Simulation summary

amorphous Nb2O5–WO3–La2O3–TiO2 (32.6 mol% Nb2O5, 40.6 mol% WO3, 12.3 mol% La2O3, 14.5 mol% TiO2) / r2SCAN with HSE06's shift (remark: a learned potential made the glass) / calculated E_Tauc: 4.271 eV
ZrTiSe4 in P2/m / HSE / calculated bandgap: 0.41 eV
CsNa2CrO4 in I-42m / r2SCAN+U / electric field gradient (EFG) V_zz at cesium nuclei: -3.40 ×10²¹ V/m² / η_Q(Cs): 0.00 / absolute value of the nuclear quadrupole coupling constant of cesium: 0.282 MHz / highest-frequency Cs NQR line: 0.060 MHz / electric field gradient (EFG) V_zz at sodium nuclei: 1.64 ×10²¹ V/m² / η_Q(Na): 0.00
Y3Ir3Zn in Cmcm / r²SCAN / lightness in the CIE L*a*b* color space: 76 / redness (a*): 1 / b* coordinate in CIELAB colour space: 3 / colour coordinate C* (CIELAB): 4
Co3Pd in R-3m / r²SCAN / rigidity modulus: 90 GPa / modulus of elasticity: 235 GPa
AcPO4 in P21/c / r2SCAN + spin-orbit coupling / valence-band spin splitting: 0.00 meV / valence-band spin-splitting strength α_v: 0.00 eV Å / conduction band spin-splitting energy: 0.00 meV / spin-splitting strength α in the conduction band: 0.00 eV Å
Sm(NO3)3·6H2O in P-1 / r2SCAN+rVV10 / bulk modulus K: 22 GPa
Sc5Ag4Ga in P4/mmm / r²SCAN / mean Bader effective charge Q_B of Sc: 1.52 e / mean Bader effective charge Q_B of Ag: -1.53 e / mean Bader effective charge Q_B of Ga: -1.49 e